Calculated properties

According to DFT-PBEsol, Li13Sb3Te2 (C2/m) has a magnetic moment of 0.00 μB/formula unit.

According to BLYP, red bronze KMo3O9 (C2/m) (remark: it relaxed far from the starting structure) has a net magnetic moment of 0.00 μB per formula unit.

At the DFT-r2SCAN level, CuAsSe (Pnma) shows a total spin moment per formula unit of 0.00 μB.

According to DFT-PBEsol, MnGeAs2 (I-42d) (remark: in its own antiferromagnetic order) has a total spin moment of 0.00 μB per formula unit.

According to TASK, Fe3GaSn2 (P6/mmm) (remark: not the ground state) has a net moment per formula unit of 6.92 μB.

According to DFT-r2SCAN, Li2TiVN3 (R3m) has a total spin moment per formula unit of 0.00 μB.

At the DFT-r2SCAN level, La4BiSe3 (Pmmm) shows a magnetic moment of 0.00 μB/formula unit.

According to DFT-r2SCAN, PtNi (R-3m) has a net moment per formula unit of 1.08 μB.

According to r2SCAN+rVV10, BaCaMgBi2 (Cmc21) has a total spin moment per formula unit of 0.00 μB.

At the r2SCAN+rVV10 level, VMnP (P4/nmm) shows a total magnetic moment per formula unit of 0.00 μB.

At the WC level, Ta2NbCrV2C4 (Pm) shows a magnetic moment of 0.00 μB/formula unit.

According to revTPSS, NaCeP2Se6 (P21/c) has a total magnetic moment of 1.0 μB/formula unit.